Nowotny chimney-ladder Mn$_{15}$Si$_{26}$ by vdW-DF3-opt2 → magnetic moment 0.00 μB/formula unit
CrRuIr$_{2}$ [P4/mmm, no. 123] by r²SCAN → magnetic moment 0.87 μB/formula unit
ThCrSiN [P4/nmm] by r²SCAN (remark: the magnetic order is undecided) → magnetic moment 3.0 μB/formula unit
cubic perovskite barium ruthenium trioxide [Pm$\bar{3}$m, no. 221] by rSCAN → magnetic moment 2.30 μB/formula unit
SrEu(SO$_{3}$)$_{2}$ [Pm, no. 6] by r²SCAN+rVV10 (remark: the magnetic order is undecided) → magnetic moment 7.0 μB/formula unit
Hg$_{5}$S$_{4}$O$_{14}$ [C2, no. 5] by rev-vdW-DF2 → magnetic moment 0.00 μB/formula unit
Cu$_{3}$Sn$_{4}$O$_{12}$ [Im$\bar{3}$, no. 204] by HSE → magnetic moment 1.00 μB/formula unit
ScGeSeF$_{5}$ [Imma, no. 74] by r²SCAN+rVV10 → magnetic moment 0.00 μB/formula unit
Ba2MgF6 [Cmce] by r²SCAN → magnetic moment 0.00 μB/formula unit
Y$_{3}$N$_{2}$ [R$\bar{3}$m, no. 166] by r²SCAN (remark: the magnetic order is undecided) → magnetic moment 0.16 μB/formula unit
Sr$_{5}$CaCu$_{12}$Si$_{6}$Se$_{24}$ [C2, no. 5] by DFT-LDA → magnetic moment 0.00 μB/formula unit
K$_{2}$NaFeBr$_{6}$ [Fm$\bar{3}$m, no. 225] by r²SCAN (remark: not the ground state) → magnetic moment 5.0 μB/formula unit